At the r2SCAN level, MgGaCrS4 (Imma) shows a nearest neighbours (Cr–S) of 2.42 Å, a nearest neighbours (Mg–S) of 2.42 Å and a nearest neighbours (Ga–S) of 2.45 Å.
At the PET-OMAD-S (machine-learned potential) level, neutral Te_Ge in PtGeTe (Pca21) (24-site supercell, all Δμ = 0 relative to the elemental phases) shows a formation energy of 0.9 eV.
At the HSE06 with r²SCAN's spin-orbit shift level, 1L-YOI/1L-Bi2Se3 shows a calculated lower sheet's gap of 0.915 eV and a calculated upper sheet's gap of 4.44 eV.
According to r²SCAN, from the Fermi surface, ordered Ba0.5Ca0.5N2 (C2/m) has a mean plasma frequency of 0.59 eV.